DFT results

crystal & symmetry & functional & result \\
\hline
CuInF4 & R-3m & GGA-PBE & cell volume (hexagonal axes, 18 atoms) 232.0 Å³; volume per atom 12.89 Å³ \\
Co2SiGe3 & Pn-3m & GGA-PBEsol & cell volume V 168.3 Å³; number of formula units Z 2; volume per atom 14.03 Å³ \\
InGaSeTe & P42/mcm & GGA-PBEsol & unit cell volume 420.7 Å³; number of formula units Z 4 \\
Tl2ZnBr4 & Ibam & r2SCAN+rVV10 & unit-cell volume (28 atoms) 864.4 Å³; volume per atom 30.87 Å³ \\
Cs3BrI2 & Cmmm & GGA-PBEsol & volume of the conventional unit cell (Z = 2) 522.3 Å³ \\
MgZn5Te6 & R3 & SevenNet-0 (machine-learned potential) & cell volume V (hexagonal axes, 36 atoms) 1093 Å³ \\
BeMgSn2As4 & I-42m & HSE06 & unit cell volume 393.3 Å³; number of atoms in the cell 16 \\
PdPt3Ge4 & Pm & SevenNet-0 (machine-learned potential) & unit cell volume (8 atoms) 134.4 Å³ \\
PbZnSe2 & I-42d & PBEsol0 & cell volume 411.7 Å³; number of atoms in the cell 16 \\
Nb3S4 & P63/m & r2SCAN+rVV10 & cell volume (Z = 2) 269.6 Å³ \\
NiCo2Nb4Se12 & C2/m & r2SCAN+rVV10 & volume of the unit cell 799.1 Å³; number of formula units Z 2 \\
ScAl2Ga2N5 & Imm2 & r²SCAN & volume of the conventional unit cell 231.8 Å³; number of atoms in the cell 20 \\
TiFeCoNi & Pmmm & r²SCAN & unit cell volume 47.52 Å³; number of atoms in the cell 4; volume per atom 11.88 Å³ \\
PbZrSn2O8 & Cmm2 & SevenNet-0+D3(BJ) (machine-learned potential) & unit-cell volume 313.1 Å³; number of atoms in the cell 24 \\
InGaSe3 & R32 & r²SCAN & unit cell volume (hexagonal axes) 710.4 Å³; number of atoms in the cell 30 \\
ReMoTe4 & Pm & rVV10 & volume of the conventional unit cell 322.4 Å³; number of atoms in the cell 12; volume per atom 26.87 Å³ \\
SrNi(SeO4)2 & R-3 & r2SCAN+U & cell volume (hexagonal axes, Z = 3) 455.8 Å³ \\
manganese orthosilicate (Mn2SiO4) & I-42d & r²SCAN & cell volume 342.4 Å³; number of formula units Z 4 \\
CsTlRuCl6 & F-43m & GGA-PBEsol & conventional cell volume 952.4 Å³; number of atoms in the cell 36 \\
Cu4Sb6N12O & I-43m & GGA-PBEsol & unit cell volume 696.0 Å³; number of formula units Z 2; volume per atom 15.13 Å³ \\
Sn2GePb & P3m1 & GGA-PBEsol & unit cell volume (Z = 1) 131.8 Å³ \\
HfMoC & P31m & GGA-PBEsol & volume of the conventional unit cell (9 atoms) 123.5 Å³; volume per atom 13.73 Å³ \\
HfBi2 & Pnma & OFR2 & unit-cell volume 309.8 Å³; number of atoms in the cell 12 \\
CdHgS2 & Fdd2 & PET-OMat-S (machine-learned potential) & cell volume V 849.8 Å³; number of formula units Z 8; volume per atom 26.55 Å³ \\